optB88-vdW predicts that Zr6WPt (space group I4/mmm) has a calculated band-gap energy of 0.00 eV.

r2SCAN predicts that MgZr$_2$O$_5$ (space group Cmcm, #63) has a D$_{calc}$ of 4.42 g/cc, a decomposition energy (negative if stable) of 54 meV atom⁻¹ and an E$_{coh}$ of 6.91 eV atom⁻¹.

r2SCAN gives SrCdCu$_4$O$_6$ (space group Pmm2, #25) (+3.6% biaxial strain in the (001) plane) a volume of 12.9 Å3/atom.

HSE06 + spin-orbit coupling gives InAs/Al$_{0.4375}$Ga$_{0.5625}$As$_{0.25}$Sb$_{0.75}$, (001) orientation, at the in-plane lattice constant of Al$_{0.4375}$Ga$_{0.5625}$As$_{0.25}$Sb$_{0.75}$ an electron barrier from InAs into Al$_{0.4375}$Ga$_{0.5625}$As$_{0.25}$Sb$_{0.75}$ of 1.17 eV, a hole barrier from InAs into Al$_{0.4375}$Ga$_{0.5625}$As$_{0.25}$Sb$_{0.75}$ of -0.297 eV, a calculated energy gap of InAs of 0.311 eV and a calculated energy gap of Al$_{0.4375}$Ga$_{0.5625}$As$_{0.25}$Sb$_{0.75}$ of 1.19 eV.

r2SCAN+rVV10 gives (NH$_3$OH)Cl (space group P2$_1$/c, #14) an energy above the hull (EAH) of 230 meV atom⁻¹, an E$_{coh}$ of 3.21 eV atom⁻¹ and a D$_{calc}$ of 1.76 g/cc. Experimentally, it has a density of 1.67 g/cm³ (solid, 290 K).

r2SCAN+rVV10 shifted to the HSE06 gap predicts that LaCeN$_2$I (space group P2$_1$/m, #11) has a refractive index (589 nm, nearly ⊥ bc plane) of 2.40, an index of refraction along b at a wavelength of 589 nm of 2.66 and an index of refraction at 589 nm for light polarized 4° from the c-axis of 2.67.

r2SCAN predicts that Mg$_4$Ir$_3$Cu (space group I4/mmm, #139) has an Ir-5d N(E$_F$) per eV per Ir atom of 0.60 and a Cu-3d N(E$_F$) per eV per Cu atom of 0.10.

r2SCAN gives the (112) surface of NbPd7 (space group I4/mmm) a surface energy per unit area of 1.87 J/m².

Meep, on r2SCAN predicts that ScPdZn (space group Cmcm, #63) has an ER of the wire-grid polarizer (WGP) at 365 nm of 22.1 dB and an optical transmission through the wire-grid polarizer (WGP) at 365 nm of 65 %.

r2SCAN gives La$_2$Ag$_3$Au$_4$ (space group Fmmm, #69) a reflectance at 450 nm of 46 %, a reflectance at 550 nm of 53 %, a reflectance at 633 nm of 58 % and a reflectance at 650 nm of 59 %.

HSE06 gives Ag2HgSiSeTe3 (space group Cm) a ΔE$_f$ of -0.24 eV atom⁻¹.

PBEsol predicts that Cd$_3$HgS$_3$Se (space group R3m, #160) has a calculated ε(lowest unoccupied) − ε(highest occupied) of 0.192 eV.

r2SCAN gives SrCa$_6$Zn$_2$ (space group C2/m, #12) a DOS at the Fermi level of 0.92 per eV per atom.

HSE06 gives a vacancy on the In sublattice ($\mathrm{V_{In}}$) in Sr$_2$InTaO$_6$ (space group I4/m, #87) (remark: The perfect crystal gains by a distortion that a defect or a carrier set off in another calculation, so it is probably unstable at 0 K, and these numbers are for the undistorted form) a (+1/+3) transition level below the conduction band of 4.62 eV, a (−3/+1) transition level above the valence band of 1.56 eV and a (−3/+1) transition level below the conduction band of 4.33 eV.

r2SCAN predicts that Ba3CaIrO6 (space group R-3c) has a volume of 16.2 Å3/atom.

r2SCAN-L predicts that PtAlIn (space group P4/nmm, #129) (+2.25% uniaxial strain along [100]) (remark: doubtful) has an energy relative to the unstrained structure of 3.594 meV atom⁻¹.